First-principles data

TmInO3 (space group No. 155) / r2SCAN meta-GGA / average volume per atom 13.3 Å^3/atom
TiVGe4 (space group No. 22), (001) in-plane biaxial strain of -2.4% / DFT-LDA / average volume per atom 14.0 Å^3/atom